With r²SCAN, we obtain for Pd₄Pt₅Zn₂ [C2/m] a real permittivity ε′ at 633 nm of -14 and an imaginary dielectric function ε_2(633 nm) of 21.